Computed values

Ca2H3PO6 [P-62m, hexagonal] by r²SCAN+D3(BJ)-ATM -> unit-cell volume (Z = 1) 123.5 Å³
Sr4Mg3Al [P4/mmm, tetragonal] by SevenNet-0 (machine-learned potential) -> unit cell volume 282.7 Å³, number of formula units Z 1
Mg3ZnS3Se [Amm2, orthorhombic] by PBE -> unit cell volume 371.6 Å³, number of formula units Z 2
ScZrSn [I4mm] by OFR2 (remark: doubtful: it relaxed to a cell whose proportions differ from the given one's by over 8%) -> unit cell volume (Z = 2) 133.1 Å³
Re4Fe2PtCo3 [P4mm, tetragonal] by PBEsol (remark: doubtful) -> unit cell volume (10 atoms) 125.8 Å³
Pd5AgGe [P4/mmm, tetragonal] by r2SCAN -> cell volume 111.1 Å³, number of formula units Z 1
Zr3RuO [Cmcm, orthorhombic] by r2SCAN -> cell volume 335.8 Å³, number of atoms in the cell 20
PbZrO4 [P21, monoclinic] by r2SCAN -> unit cell volume 152.6 Å³, number of atoms in the cell 12, volume per atom 12.72 Å³
BaScPd2Sb2 [P-3m1, trigonal] by r2SCAN -> unit cell volume (6 atoms) 148.0 Å³, volume per atom 24.66 Å³
Ba18AgN6F17 [P1, triclinic] by r²SCANh -> cell volume V (42 atoms) 968.1 Å³, volume per atom 23.05 Å³
BiSbTe2Se2 [Cm] by r²SCAN+rVV10 -> volume of the conventional unit cell (24 atoms) 747.8 Å³
Na2ZrCl6 [R-3] by LDA -> cell volume V (hexagonal axes) 639.2 Å³, number of atoms in the cell 27